r²SCAN+rVV10 with independent particles and HSE06's gap, at long wavelengths gives BaTeI [P2₁/c, monoclinic] a long-wave birefringence by independent particles of 0.961 and a long-wave refractive index by independent particles of 2.85.

r²SCAN with independent particles and r²SCAN's gap, at long wavelengths predicts that Ba₃Zn₂As₂O₂ [C2/m, monoclinic] has a long-wave birefringence by independent particles of 0.170 and a long-wave refractive index by independent particles of 2.86.

r²SCAN+rVV10 with independent particles and HSE06's gap, at long wavelengths predicts that CdBr₂ [P6₃mc, hexagonal] has a long-wave birefringence by independent particles of 0.029 and a long-wave refractive index by independent particles of 2.00. When CdBr2 (R-3m) is measured, the refractive index is 1.866 (at 589 nm, least principal value).

r²SCAN+rVV10 with independent particles and HSE06's gap, at long wavelengths gives SnS [Cmc2₁, orthorhombic] a long-wave birefringence by independent particles of 0.784 and a long-wave refractive index by independent particles of 4.94. Measurements on SnS (orthorhombic) find a refractive index of 3.6 (single crystal, infrared, extrapolated to zero wavelength, excluding lattice and free-carrier parts, infrared reflection).